Simulation summary

NiPt₃O₆ (space group Cmmm, no. 65) was studied in GW (G0W0 from r2SCAN), where its QP weight at the VBM equals 0.72 and its Z(CBM) equals 0.69.
Li2CdFeCl6 (space group P1) was studied in HSE06, where its maximum absolute local magnetic moment on Fe (atomic-sphere integration) equals 3.61 μB.
BeGeP₂ (space group I-42d, no. 122) was studied in optB86b-vdW, where its total magnetic moment per atom equals 0.00 μB per atom.
WRh₅Ir₄ (space group P1, no. 1) was studied in r2SCAN, where its electronic DOS at the Fermi energy equals 0.96 per eV per atom.
Sr₂PtH₆ (space group Cmce, no. 64) was studied in r2SCAN, where its centroid of the Sr-projected phonon DOS equals 118 cm⁻¹, its centroid of the Pt-projected phonon DOS equals 79 cm⁻¹ and its centroid of the H-projected phonon DOS equals 998 cm⁻¹.
Within r2SCAN+rVV10, La₂SeS₂ (space group P-3m1, no. 164) is found to have a V_zz(La) of 6.08 ×10²¹ V/m², an EFG asymmetry (La) of 0.00, an absolute value of the nuclear quadrupole coupling constant of lanthanum of 30.3 MHz, a highest La NQR frequency of 6.49 MHz, a V_zz(Se) of -3.50 ×10²¹ V/m² and an EFG asymmetry (Se) of 0.00.
A missing strontium atom in SrCa₂Se₃ (space group P-3m1, no. 164) was studied in r2SCAN+rVV10 with HSE06 band edges, where its unpaired-electron count n_unp at a net charge of -1 equals 1 and its unpaired-electron count n_unp at a net charge of -2 equals 0.00.
Within r2SCAN+rVV10, TlSbCl₄ (space group P2₁/c, no. 14) is found to have an average volume per atom of 28.1 Å³/atom.
Sm₃Si₆N₁₁ (space group P4bm, no. 100) was studied in HSE06 (remark: 4f levels left out), where its computed smallest valence-to-conduction band separation at the same k-point equals 4.21 eV.
BaIn₂Ga₂ (space group I4/mmm, no. 139) was studied in PET-OMat-S (machine-learned potential), where its K_0 equals 40 GPa.
Within r2SCAN, BaLaSbO5 (space group P21/c) (no spin) is found to have an average volume per atom of 14.7 Å³/atom.
Ba₂CuGa₅ (space group Cmcm, no. 63) was studied in r2SCAN, where its CIELAB lightness L* equals 77, its CIELAB red-green coordinate a* equals 1, its b* (CIELAB color) equals 0.00 and its CIELAB chroma C* equals 1.
Holes in cubic inverse perovskite Ca₃SiO was studied in HSE06 with spin–orbit coupling, where its Seebeck coefficient at 900 K and a carrier concentration of 1e+18 cm⁻³ equals 153 μV/K, its Seebeck coefficient at 900 K and a carrier concentration of 1e+19 cm⁻³ equals 321 μV/K, its Seebeck coefficient at 900 K and a carrier concentration of 1e+20 cm⁻³ equals 170 μV/K and its Seebeck coefficient at 900 K and a carrier concentration of 1e+21 cm⁻³ equals 65 μV/K.
A neutral O vacancy in TiAs2O7 (space group C2/c) (O-rich) was studied in r2SCAN, where its E_f equals 1.84 eV.
NbFePt₆ (space group P4/mmm, no. 123) was studied in r2SCAN, where its V_zz(Nb) equals 0.47 ×10²¹ V/m², its EFG asymmetry (Nb) equals 0.67, its absolute value of the nuclear quadrupole coupling constant of niobium equals 3.66 MHz, its highest Nb NQR frequency equals 0.588 MHz and its V_zz(Fe) equals 5.36 ×10²¹ V/m².
Within r2SCAN, HfFe₄In (space group F-43m, no. 216) is found to have a ⟨q_Bader⟩(Hf) of 1.41 e, a ⟨q_Bader⟩(Fe) of -0.36 e and a ⟨q_Bader⟩(In) of 0.02 e.
a-Si-Y-O-N (cation ratio Si:Y = 73:27, N/(N+O) = 0.12) was studied in a learned potential, where its density (d) equals 3.154 g/cm3, its number density (ρ_N) equals 72.553 atoms/nm³ and its mean coordination of the cations equals 4.636.
cubic Rb₂TiF₆ (space group Fm-3m, no. 225) was studied in r2SCAN, where its energy separation ΔE to the next valence band equals 0.00 eV.
Within r2SCAN, BaNiGe (space group Pnma, no. 62) is found to have an a-axis resistivity at 300 K of 220 micro-ohm cm, a resistivity ρ_b at T = 300 K of 78 micro-ohm cm and an electrical resistivity along the c axis at 300 K of 160 micro-ohm cm.
Within PBEsol, LiCu₂InTiSe₄ (space group P-42m, no. 111) (remark: doubtful) is found to have a directional harmonic mean hole mass ⟨1/m_h*⟩⁻¹ of 1.696 m_0.
Within r2SCAN+rVV10, C₁₀H₈CoN₂O₆V₂ (space group P-1, no. 2) is found to have an elastic stiffness C11 of 44.3 GPa, an elastic stiffness C12 of 17.8 GPa, an elastic stiffness C13 of 34.6 GPa, an elastic stiffness C22 of 39.9 GPa, an elastic stiffness C23 of 12.8 GPa and an elastic stiffness C33 of 81.7 GPa.
3R-TaSe₂ (+1.5% shear, axes [1-100] and [11-20]) was studied in rev-vdW-DF2, where its lowest ω_opt(Γ) (< 0 if imaginary) equals 134.1 cm⁻¹.
Within r2SCAN+rVV10 with HSE06 band edges, BaWO₄(001) on top of Rb₂HgO₂(001) is found to have a barrier height for holes going from BaWO₄ to Rb₂HgO₂ of -2.05 eV and a barrier height for electrons going from Rb₂HgO₂ to BaWO₄ of 0.776 eV.
NbWRuNi (space group P-1, no. 2) was studied in PBEsol, where its electronic DOS in a window of about ±0.4 eV centered on the Fermi energy equals 0.748 states/eV per atom and its highest zone-center phonon frequency of the computed cell equals 257.3 cm⁻¹.
Ca2NiPdSn4 (space group Amm2) was studied in r2SCAN, where its ω_p equals 4.55 eV, its rms band velocity at the Fermi level equals 7.33 ×10⁵ m/s, its ρ_0 × λ equals 18.1 ×10⁻¹⁶ Ω m², its smallest principal plasma frequency equals 4.46 eV, its maximum plasma frequency equals 4.69 eV and its resistivity–mean free path product along the best axis equals 15.4 ×10⁻¹⁶ Ω m².
Within r2SCAN, Fe₅Pt (space group P4/mmm, no. 123) is found to have a saturation magnetisation μ_0M_s of 2.27 T and a spin polarisation P(E_F) of -52 %.
TiTaMnCo (space group F-43m, no. 216) was studied in r2SCAN, where its interband ε_2 at 3 eV equals 26 and its interband ε_2 at 5 eV equals 16.
FeZrSbO₆ (space group P312, no. 149) was studied in r2SCAN+U, where its 3d-projected electron count per Fe site in the occupied bands equals 5.6, its Fe 3d-band center vs. VBM (occupied states) equals -5.61 eV, its 4d-projected electron count per Zr site in the occupied bands equals 1.6, its Zr 4d-band center vs. VBM (occupied states) equals -3.38 eV, its 5s-projected electron count per Sb site in the occupied bands equals 0.7 and its Sb 5s-band center vs. VBM (occupied states) equals -8.00 eV.
La₂YSnO (space group P4/mmm, no. 123) was studied in r2SCAN, where its V_zz(La) equals -6.76 ×10²¹ V/m², its EFG asymmetry (La) equals 0.05, its absolute value of the nuclear quadrupole coupling constant of lanthanum equals 33.7 MHz, its highest La NQR frequency equals 7.21 MHz, its V_zz(Y) equals -11.2 ×10²¹ V/m² and its EFG asymmetry (Y) equals 0.00.
Within r2SCAN+rVV10, the (100) face of Ba₃Sb₂O (space group Pbam, no. 55) (O termination above Ba, from the bulk band edges) is found to have a surface ionization energy of 1.93 eV.
Within PBEsol, Mn5Ni8Sn3 (space group R-3m) is found to have an average transport spin polarization P (phonon scattering only) of 92 %, a phonon-limited current spin polarization P, maximized over direction of 92 %, a magnitude of the mean phonon-limited current spin polarization of 92 % and a phonon contribution to the resistivity at T = 300 K along the best-conducting axis of 13.55 micro-ohm cm.
Within r2SCAN, MgMnSe2 (space group P4/mmm) is found to have an enthalpy of formation of -1.18 eV per atom.